{"compound": "Ni2IrSb6 (10-11) surface", "space_group": "P-31m", "system": "film thickness 11.3 Å", "method": "r2SCAN+rVV10", "remark": "doubtful: it includes the strain energy of another functional's geometry", "surface energy σ [J/m2]": 1.13}
{"compound": "HgZnSeTe", "space_group": "P3m1", "system": "(11-20) surface, 4.3 Å film", "method": "DFT-PBEsol", "surface energy σ [J/m2]": 0.16}
{"compound": "InAgBaGe2 (112) surface", "space_group": "I-4m2", "system": "terminated by Ge over BaAgIn", "method": "DFT (r2SCAN)", "surface energy σ [J/m2]": 0.51}
{"compound": "Ni2YMgSi2 (11-20) surface", "space_group": "P-3m1", "system": "film thickness 4.0 Å", "method": "DFT-PBEsol", "surface energy σ [J/m2]": 1.55}
{"compound": "Al3CrLa2 (10-10) surface", "space_group": "P6_3/mmc", "system": "film thickness 4.9 Å", "method": "hybrid DFT (HSE06)", "remark": "doubtful: it includes the strain energy of another functional's geometry", "surface energy σ [J/m2]": 0.96}
{"compound": "Ca4LiNaSb2O2 (112) surface", "space_group": "P-4m2", "method": "r2SCAN+rVV10", "surface energy σ [J/m2]": 0.80}
{"compound": "NaSCN", "space_group": "Pnma", "system": "(111) surface", "method": "DFT (r2SCAN)", "surface energy σ [J/m2]": 0.17}
{"compound": "AlLaSi2 (01-13) surface", "space_group": "P-3m1", "method": "DFT (r2SCAN)", "surface energy σ [J/m2]": 0.92}
{"compound": "Al12Cr (001) surface", "space_group": "Im-3", "system": "film thickness 3.7 Å", "method": "rVV10", "remark": "doubtful: it includes the strain energy of another functional's geometry", "surface energy σ [J/m2]": 1.20}
{"compound": "Sr2Sc2O5", "space_group": "C2/m", "system": "(010) surface, 8.2 Å film", "method": "SevenNet-l3i5+D3(BJ) (machine-learned potential)", "surface energy σ [J/m2]": 1.20}
{"compound": "Ba2P6O17 (001) surface", "space_group": "P2_1", "system": "terminated by half a layer of O over O, half a layer of P, O, O, half a layer of O and O", "method": "DFT (r2SCAN)", "surface energy σ [J/m2]": 0.54}
{"compound": "RhV (110) surface", "space_group": "I4_1/amd", "method": "DFT (r2SCAN)", "surface energy σ [J/m2]": 2.50}
{"compound": "Rb3Ca2SbO6", "space_group": "C2/m", "system": "(001) surface", "method": "DFT (r2SCAN)", "surface energy σ [J/m2]": 0.56}
{"compound": "SnCa3O (10-17) surface", "space_group": "R-3m", "method": "DFT (r2SCAN)", "remark": "may be polar", "surface energy σ [J/m2]": 1.06}
{"compound": "AlPdSr2 (11-20) surface", "space_group": "R3m", "system": "film thickness 4.4 Å", "method": "HSE03", "remark": "doubtful: it includes the strain energy of another functional's geometry", "surface energy σ [J/m2]": 0.57}
{"compound": "dicalcium hexaborate (210) surface", "space_group": "P4bm", "method": "DFT (r2SCAN)", "surface energy σ [J/m2]": 0.68}
{"compound": "sodium thioarsenate (100) surface", "space_group": "I-43m", "method": "DFT (r2SCAN)", "surface energy σ [J/m2]": 0.32}
{"compound": "Cd3MgTe4 (010) surface", "space_group": "Cm", "system": "film thickness 4.6 Å", "method": "hybrid DFT (HSE06)", "surface energy σ [J/m2]": 0.20}
{"compound": "InYSe2 (11-20) surface", "space_group": "R3m", "system": "film thickness 8.1 Å", "method": "r2SCAN+SOC", "remark": "doubtful: it includes the strain energy of another functional's geometry", "surface energy σ [J/m2]": 0.54}
{"compound": "YRu2", "space_group": "P63/mmc", "system": "(10-10) surface, 13.5 Å film", "method": "r2SCAN+SOC", "remark": "doubtful: it includes the strain energy of another functional's geometry", "surface energy σ [J/m2]": 1.98}
{"compound": "RuZr6Si2 (10-10) surface", "space_group": "P-62m", "method": "DFT (r2SCAN)", "surface energy σ [J/m2]": 1.85}
{"compound": "Ga2AlAsTe3", "space_group": "Cm", "system": "(001) surface", "method": "DFT (r2SCAN)", "surface energy σ [J/m2]": 0.37}
{"compound": "palladium(II) selenide (101) surface", "space_group": "P4_2/mmc", "system": "film thickness 12.7 Å", "method": "DFT (r2SCAN)", "surface energy σ [J/m2]": 0.56}
{"compound": "lacunar spinel Mo4AlS8 (100) surface", "space_group": "F-43m", "method": "DFT (r2SCAN)", "surface energy σ [J/m2]": 0.47}